Computed values

crystal, symmetry, case, functional, remark, result
anatase TiO2, I4_1/amd, substitutional tungsten impurity at the titanium site, r2SCAN with HSE06 band edges, further charges may be stable, unpaired electrons (charge +2) 0.00; unpaired electrons (charge +1) 1
Ta2Ni3S8, Pbam, nickel on the tantalum site, r2SCAN with HSE06 band edges, -, unpaired electrons (charge 0) 1; unpaired electrons (charge -1) 0.00
La2Ag2O2TeSe, P4mm, "Zr on La's site, site 1b at 0.5 0.5 0.6", r2SCAN with HSE06 band edges, -, unpaired electrons (charge +1) 0.00; unpaired electrons (charge 0) 1
tetragonal Cu2CdGeSe4, -, copper on the germanium site, r2SCAN with HSE06 band edges, further charges may be stable, unpaired electrons (charge 0) 3